Simulation summary

Within DFT (r2SCAN), the (103) surface of YbAu2Si2 in I4/mmm (ending in Au over Si) is found to have a perpendicular relaxation of the outermost gold atoms away from the slab's central plane of -0.32 angstrom.